crystal	symmetry	functional	largest minus intermediate principal index of refraction
IrBr3	C2/m	derived from perturbation theory for the dielectric response (r2SCAN)	0.001